Computed values

Calculations on C₂₈H₂₄CoN₄O₁₀ in P-1, no. 2 with r2SCAN+rVV10 yield a second-order elastic constant C45 of 3.8 GPa, a second-order elastic constant C46 of -2.5 GPa and a second-order elastic constant C56 of 0.5 GPa.
Calculations on a (11-20)-oriented surface of HgCd₂SSe₂ in P3m1, no. 156 (film thickness 6.4 Å) with HISS yield a computed band gap of 2.41 eV.
With r2SCAN+U, we obtain for IrCrSbO₆ in P4₂nm, no. 102 a mn* parallel to the (001) plane of 4.7 m_e and an electron effective mass along c of 13 m_e.
With r2SCAN, we obtain for Sr2ScIr4Ge3 in P-4m2 a volume per atom of 19.3 A^3/atom.
With r2SCAN, we obtain for Ca2Ni2Zn3 in C2/m a Vzz at the Ca nucleus of -3.15 ×10²¹ V/m², a ηQ(Ca) of 0.49, a size of the Ca NMR quadrupolar coupling CQ of 3.11 MHz, a highest Ca NQR frequency of 0.650 MHz, a Vzz at the Ni nucleus of 4.09 ×10²¹ V/m² and a ηQ(Ni) of 0.67.
With HSE06, we obtain for RbPSe₆ in Pca2₁, no. 29 a heat of formation of -0.39 eV/atom.
With r2SCAN, we obtain for the niobium gallium chloride NbGaCl₆ in R-3, no. 148 (remark: doubtful) a hole effective mass (harmonic mean over directions) of 1.556 m_e.
Calculations on KNaRuO4 in P21/m with r2SCAN shifted to the HSE06 gap yield a computed absorption edge offset above Eg of 0.05 eV, a direct absorption onset at α = 10 μm⁻¹ of 2.83 eV, a coefficient of direct absorption for 589 nm light of 0.00 per μm and an ideal solar cell efficiency for a 0.5 μm thick absorber with direct absorption only of 7.2 %.
With r2SCAN with HSE06 band edges, we obtain for a lithium substitutional on calcium (Li_Ca) in MgCa₂BaSi₂O₈ in P-3, no. 147 (under the most favorable growth conditions for the defect) (remark: further charges may be stable) a formation energy (charge +1, Fermi level at VBM) of 2.63 eV, a formation energy (charge 0, Fermi level at VBM) of 1.65 eV and a formation energy (charge -1, Fermi level at VBM) of 3.10 eV.
Calculations on Ga4GeSb2Se in I-42m with r2SCAN yield an a-axis lattice thermal conductivity at 300 K (r2SCAN, phonon BTE) of 9.04 W m-1 K-1, a BTE-calculated b-direction phonon thermal conductivity κph at 300 K in r2SCAN of 9.04 W m-1 K-1, a κph ∥ c (300 K, BTE, r2SCAN) of 8.21 W m-1 K-1, a mean free path above which phonons carry half of the heat at 300 K (Boltzmann transport, r²SCAN) of 90.2 nm, a mean κ_lat at 300 K with no phonon–isotope scattering (r2SCAN phonon BTE) of 8.91 W m-1 K-1 and a relative weight of four-phonon processes in the scattering of heat-conducting phonons at 300 K (r2SCAN Boltzmann transport) of 10.1 %.
With HSE06, we obtain for the germanium-carbon pair (Ge_Al–C_Al) in alpha-Al₂O₃ in R-3c, no. 167 (remark: C_Al–Ge_Al(-2) has rearranged away from the named sites; the host may rearrange around C_Al–Ge_Al(-2); C_Al–Ge_Al(-3) has rearranged away from the named sites; the host may rearrange around C_Al–Ge_Al(-3)) a (−2/−3) triple acceptor level above the valence band of 6.07 eV and a (−2/−3) triple acceptor level below the conduction band of 2.04 eV.
Calculations on the calcium magnesium nickel fluoride CaMgNiF₆ in P-31c, no. 163 (T/K = 600) with r2SCAN+U yield a lattice thermal conductivity along the a axis within a single 100 nm grain of 3.5 W m-1 K-1, a lattice contribution to the thermal conductivity along b within one grain of size 100 nm of 3.5 W m-1 K-1 and a κL ∥ c (within one 100 nm grain) of 2.4 W m-1 K-1.
With r2SCAN, we obtain for intermetallic MgZr₅Ru₆ in Immm, no. 71 a CIELAB lightness of 75, an a* value of 3, a CIE b* of -1 and a C* of 3.
With r2SCAN+rVV10, we obtain for GaPHI in P3m1, no. 156 a computed Kane energy parameter of the lowest vertical band-to-band transition of 0.51 eV.
Calculations on Y₂O₂CN₂ in P-3m1, no. 164 with r2SCAN yield a per cent change in a-axis length for a unit-cell volume change of 1 per cent of 0.38 and a percentage change in lattice constant c for a volume change of 1% of 0.25.
With r2SCAN+U, we obtain for the magnesium manganese oxide Mg₅MnO₆ in C2/m, no. 12 an antiferromagnetic ordering temperature of 3.3 K, a mean-field critical temperature of 4.8 K, a θCW of -2.8 K, a magnon bandwidth of 0.55 meV, a maximum spin-wave velocity of 0.34 km s⁻¹ and a lowest magnon propagation speed of 0.09 km s⁻¹.